r²SCAN+rVV10 shifted to the HSE06 gap run on Cs3Pd2Cl7 in I4/mmm finished: calculated absorption onset relative to the band gap = 0.25 eV, absorption threshold for vertical transitions at α = 10 μm⁻¹ = 2.20 eV, optical absorption coefficient for vertical transitions at a wavelength of 589 nm = 0.00 per μm, ideal PCE at 0.5 μm absorber thickness (direct transitions only) = 16.0 %
r²SCAN shifted to the HSE06 gap run on SrRu(PO4)2 in C2/m finished: calculated absorption onset relative to the band gap = 0.09 eV, absorption threshold for vertical transitions at α = 10 μm⁻¹ = 3.20 eV, optical absorption coefficient for vertical transitions at a wavelength of 589 nm = 0.00 per μm, ideal PCE at 0.5 μm absorber thickness (direct transitions only) = 8.4 %
r²SCAN+U shifted to the HSE06 gap run on Ba4FeTa10O30 in Imm2 finished: calculated absorption onset relative to the band gap = 1.38 eV, absorption threshold for vertical transitions at α = 10 μm⁻¹ = 4.46 eV, optical absorption coefficient for vertical transitions at a wavelength of 589 nm = 0.00 per μm, ideal PCE at 0.5 μm absorber thickness (direct transitions only) = 0.9 %
r²SCAN shifted to the HSE06 gap run on PbFCl-type LaSeF finished: calculated absorption onset relative to the band gap = 0.68 eV, absorption threshold for vertical transitions at α = 10 μm⁻¹ = 3.59 eV, optical absorption coefficient for vertical transitions at a wavelength of 589 nm = 0.063 per μm, ideal PCE at 0.5 μm absorber thickness (direct transitions only) = 9.9 %
r²SCAN+rVV10 shifted to the HSE06 gap run on C30H24CuN6O10S2 in P-1, no. 2 finished: calculated absorption onset relative to the band gap = 1.75 eV, absorption threshold for vertical transitions at α = 10 μm⁻¹ = 4.11 eV, optical absorption coefficient for vertical transitions at a wavelength of 589 nm = 0.00 per μm, ideal PCE at 0.5 μm absorber thickness (direct transitions only) = 5.0 %
r²SCAN+rVV10 shifted to the HSE06 gap run on Rb5AmO4 in Pmmn, no. 59 finished: calculated absorption onset relative to the band gap = 0.28 eV, absorption threshold for vertical transitions at α = 10 μm⁻¹ = 3.78 eV, optical absorption coefficient for vertical transitions at a wavelength of 589 nm = 1.2 per μm, ideal PCE at 0.5 μm absorber thickness (direct transitions only) = 17.7 %
r²SCAN shifted to the HSE06 gap run on KEuAsO4 in P2_1/m, no. 11 finished: calculated absorption onset relative to the band gap = 0.23 eV, absorption threshold for vertical transitions at α = 10 μm⁻¹ = 4.14 eV, optical absorption coefficient for vertical transitions at a wavelength of 589 nm = 0.69 per μm, ideal PCE at 0.5 μm absorber thickness (direct transitions only) = 18.4 %
r²SCAN shifted to the HSE06 gap run on 2H-AgInO2 finished: calculated absorption onset relative to the band gap = 1.85 eV, absorption threshold for vertical transitions at α = 10 μm⁻¹ = 4.45 eV, optical absorption coefficient for vertical transitions at a wavelength of 589 nm = 0.00 per μm, ideal PCE at 0.5 μm absorber thickness (direct transitions only) = 1.3 %